Simulation summary

Calculations on neutral V_Te in HgCd7Te8 in F-43m (16e site (0.87, 0.87, 0.87), under Te-rich conditions) with r2SCAN+rVV10 (remark: ends as Hg on Te's site beside a vacancy of Hg) yield a defect formation energy without geometry optimisation of 3.40 eV and a net magnetic moment change Δμ of 0.0 μ_B.
Calculations on BaSr3Ni in Pm-3m with DFT-r2SCAN yield an electron count per formula unit in the interstitial region of 0.12.
Calculations on Y2ScSbO7 in Imma with DFT-r2SCAN yield an average on-site harmonic force constant for yttrium of 182 N/m, an average on-site harmonic force constant for scandium of 256 N/m, an average on-site harmonic force constant for antimony of 633 N/m and an average on-site harmonic force constant for oxygen of 211 N/m.
With DFT-r2SCAN, we obtain for Sc3Ni2In3 in P-62m a volume-normalised absorption cross-section of a small spherical particle in water over 400–700 nm of 17 μm²/μm³ and a volume-normalised absorption cross-section of a small spherical particle in water over 700–1350 nm of 5.1 μm²/μm³.
Calculations on Sc3O2S2 in C2/m with DFT-r2SCAN yield an E_f of -2.93 eV/atom.
With BLYP, we obtain for Nb substituting for Al in C11b Cr2Al in I4/mmm (1 in 9) a near-Fermi-level density of states (DOS, window half-width ≈ 0.4 eV) of 0.779 states/eV per atom.
Calculations on Sr2PrCu2GaO7 in Ima2 with DFT-r2SCAN (remark: 4f levels left out; 4f moments left out) yield a band-gap shift per unit pressure of 2.2 meV/GPa, a calculated volume deformation potential of the band gap a_V of -0.27 eV, a calculated rate of change of the minimum vertical gap with the natural logarithm of volume of -0.79 eV, a slope of ln(magnetic moment) vs. ln(volume) of 0.17 and a bulk modulus under hydrostatic loading of 125 GPa.
Calculations on Ba2Fe3F10 in P21/c with DFT-HSE06 yield a calculated E_g (direct) of 3.69 eV.